Na₈TiAs₄ (space group Fd3̄m, cubic) by r2SCAN meta-GGA => average electron effective mass 6.80 m_e
FeNiPt (space group Amm2, orthorhombic) by r2SCAN meta-GGA => V/N 12.8 Å³ per atom
Ni(VO)₂(PO₄)₂ (space group P2₁/c, monoclinic) by r2SCAN+U => average electron effective mass 5.80 m_e
HoMgSn (space group I4/mmm, tetragonal), 119Sn Mössbauer spectrum by r2SCAN meta-GGA => Sn Mössbauer shift δ (w.r.t. CaSnO₃ or SnO₂) 1.82 mm/s, Mössbauer quadrupole splitting of tin -0.54 mm/s, main component V_zz of the EFG tensor at Sn 6.53 ×10²¹ V/m², asymmetry parameter of the electric field gradient at Sn 0.00
Li₂PtP (space group R3m, rhombohedral) by r2SCAN meta-GGA => average QTAIM atomic volume of Li 3.6 Å^3, average QTAIM atomic volume of Pt 28.8 Å^3, average QTAIM atomic volume of P 22.8 Å^3
BaAg₂GeSe₂S₂ (space group C2, monoclinic) by r2SCAN meta-GGA => powder d_eff 12.4 pm/V, maximum SHG coefficient d for parallel pump and harmonic polarizations 18.0 pm/V, Miller's delta 0.072 pm/V
chalcopyrite BeGeN₂, for T = 600 K by r2SCAN meta-GGA => κ_L along a 29 W/mK, phonon thermal conductivity along b 29 W/mK, lattice thermal conductivity along [001] 34 W/mK
Na₂CaSbH (space group P4/mmm, tetragonal) by PET-MAD-S 1.6 (machine-learned potential) => lowest q = 0 optical phonon frequency ν_opt (minus sign if imaginary) 103.8 1/cm
KLiTlSb (space group R3m, rhombohedral) by PET-OMAD-S (machine-learned potential) => B_0 19 GPa
Ta₂W₃Si₁₀ (space group I4/mmm, tetragonal), gap: HSE06, wavelength: 365, period: 100, width: 30, height: 150 by r2SCAN, with independent particles => Re(ñ) of the film at 365 nm 4.07, extinction coefficient κ of the film at a wavelength of 365 nm 2.48
BaHfAl (space group Pmmm, orthorhombic) by r2SCAN meta-GGA => largest site-resolved magnetic moment 0.09 μ_B, magnetization 0.01 T, Fermi-level spin polarization magnitude 8 %
Ca₃Nb₄O₁₂F₂ (space group R3̄m, rhombohedral) by r2SCAN meta-GGA => electron mass m* in the basal (ab) plane 1.0 m_e, electron effective mass along the c axis 0.62 m_e